Computed values

Compound; Space group; System; Method; Result
cubic ScRu2Sb; #225; element: Sb; PBEsol, harmonic; "ω_upper/ω_lower for the first phonon band gap (PBEsol, 1 if none) 1.21; E_ZPE from PBEsol phonons 35.7 meV per atom; vibrational entropy at 298 K (PBEsol) 116.0 J/(mol K); isochoric heat capacity at T = 298 K from harmonic lattice dynamics (DFT-PBEsol) 92.4 J/(mol K); PBEsol antimony phonon band center 162 cm⁻¹; Sb RMS thermal displacement per Cartesian direction at 298 K from PBEsol 0.057 Å"
tetragonal BaIn2Te4; #97; element: Ba; PBEsol, harmonic; "ω_upper/ω_lower for the first phonon band gap (PBEsol, 1 if none) 1.08; E_ZPE from PBEsol phonons 17.4 meV per atom; vibrational entropy at 298 K (PBEsol) 344.4 J/(mol K); isochoric heat capacity at T = 298 K from harmonic lattice dynamics (DFT-PBEsol) 170.8 J/(mol K); PBEsol barium phonon band center 72 cm⁻¹"
trigonal Na3BaSrN; #156; -; PBEsol, harmonic; "ω_upper/ω_lower for the first phonon band gap (PBEsol, 1 if none) 1.31; E_ZPE from PBEsol phonons 22.1 meV per atom; vibrational entropy at 298 K (PBEsol) 261.0 J/(mol K)"
BaLuRu4Ge4; P4/mmm; element: Lu; PBEsol, harmonic; "ω_upper/ω_lower for the first phonon band gap (PBEsol, 1 if none) 1; E_ZPE from PBEsol phonons 31.5 meV per atom; vibrational entropy at 298 K (PBEsol) 344 J/(mol K); isochoric heat capacity at T = 298 K from harmonic lattice dynamics (DFT-PBEsol) 233 J/(mol K); PBEsol lutetium phonon band center 65 cm⁻¹; Lu RMS thermal displacement per Cartesian direction at 298 K from PBEsol 0.104 Å"
GdNiZnGa3; Cmcm; -; PBEsol, harmonic; "ω_upper/ω_lower for the first phonon band gap (PBEsol, 1 if none) 1; E_ZPE from PBEsol phonons 27.4 meV per atom; vibrational entropy at 298 K (PBEsol) 218.4 J/(mol K)"
Cd3BeS4; P63mc; -; PBEsol, harmonic; "ω_upper/ω_lower for the first phonon band gap (PBEsol, 1 if none) 1.52; E_ZPE from PBEsol phonons 41.5 meV per atom; vibrational entropy at 298 K (PBEsol) 248.0 J/(mol K); isochoric heat capacity at T = 298 K from harmonic lattice dynamics (DFT-PBEsol) 176.8 J/(mol K)"
rhombohedral Ti4CO2N; #166; -; PBEsol, harmonic; "ω_upper/ω_lower for the first phonon band gap (PBEsol, 1 if none) 1.05; E_ZPE from PBEsol phonons 71.1 meV per atom; vibrational entropy at 298 K (PBEsol) 128.0 J/(mol K); isochoric heat capacity at T = 298 K from harmonic lattice dynamics (DFT-PBEsol) 149.6 J/(mol K)"
tetragonal LuIr2BeB; #107; element: Ir; PBEsol, harmonic; "ω_upper/ω_lower for the first phonon band gap (PBEsol, 1 if none) 1.88; E_ZPE from PBEsol phonons 51.0 meV per atom; vibrational entropy at 298 K (PBEsol) 135.0 J/(mol K); PBEsol iridium phonon band center 145 cm⁻¹; iridium mean force constant ⟨F⟩ calculated with PBEsol 286 N/m; Ir RMS thermal displacement per Cartesian direction at 0 K from PBEsol 0.0266 Å"
ThSe; Pm-3m; element: Th; PBEsol, harmonic; "ω_upper/ω_lower for the first phonon band gap (PBEsol, 1 if none) 1; E_ZPE from PBEsol phonons 22.6 meV per atom; vibrational entropy at 298 K (PBEsol) 79.4 J/(mol K); PBEsol thorium phonon band center 102 cm⁻¹; thorium mean force constant ⟨F⟩ calculated with PBEsol 154 N/m; Th RMS thermal displacement per Cartesian direction at 0 K from PBEsol 0.028 Å"
rhombohedral Li2ErBiTe4; #166; -; PBEsol, harmonic; "ω_upper/ω_lower for the first phonon band gap (PBEsol, 1 if none) 1.13; E_ZPE from PBEsol phonons 21.1 meV per atom; vibrational entropy at 298 K (PBEsol) 348.8 J/(mol K); isochoric heat capacity at T = 298 K from harmonic lattice dynamics (DFT-PBEsol) 193.6 J/(mol K)"
hexagonal HfBeSi; #194; element: Hf; PBEsol, harmonic; "ω_upper/ω_lower for the first phonon band gap (PBEsol, 1 if none) 1.77; E_ZPE from PBEsol phonons 64.2 meV per atom; vibrational entropy at 298 K (PBEsol) 62.1 J/(mol K); PBEsol hafnium phonon band center 132 cm⁻¹; hafnium mean force constant ⟨F⟩ calculated with PBEsol 202 N/m; Hf RMS thermal displacement per Cartesian direction at 0 K from PBEsol 0.0278 Å"
tetragonal NaCuSe; #129; element: Cu; PBEsol, harmonic; "ω_upper/ω_lower for the first phonon band gap (PBEsol, 1 if none) 1; E_ZPE from PBEsol phonons 23.7 meV per atom; vibrational entropy at 298 K (PBEsol) 120.6 J/(mol K); PBEsol copper phonon band center 91 cm⁻¹; copper mean force constant ⟨F⟩ calculated with PBEsol 38 N/m; Cu RMS thermal displacement per Cartesian direction at 0 K from PBEsol 0.0606 Å"
tetragonal YNiC; #131; -; PBEsol, harmonic; "ω_upper/ω_lower for the first phonon band gap (PBEsol, 1 if none) 1.19; E_ZPE from PBEsol phonons 59.3 meV per atom; vibrational entropy at 298 K (PBEsol) 71.4 J/(mol K)"
hexagonal HfHgZn; #194; -; PBEsol, harmonic; "ω_upper/ω_lower for the first phonon band gap (PBEsol, 1 if none) 1.17; E_ZPE from PBEsol phonons 20.6 meV per atom; vibrational entropy at 298 K (PBEsol) 131.7 J/(mol K)"
cubic Y3AlBr3; #221; element: Y; PBEsol, harmonic; "ω_upper/ω_lower for the first phonon band gap (PBEsol, 1 if none) 1.63; E_ZPE from PBEsol phonons 26.3 meV per atom; vibrational entropy at 298 K (PBEsol) 273.7 J/(mol K); PBEsol yttrium phonon band center 130 cm⁻¹; yttrium mean force constant ⟨F⟩ calculated with PBEsol 102 N/m; Y RMS thermal displacement per Cartesian direction at 0 K from PBEsol 0.0413 Å"
tetragonal Ca3Cd2; #127; -; PBEsol, harmonic; "ω_upper/ω_lower for the first phonon band gap (PBEsol, 1 if none) 1; E_ZPE from PBEsol phonons 19.6 meV per atom; vibrational entropy at 298 K (PBEsol) 223.0 J/(mol K)"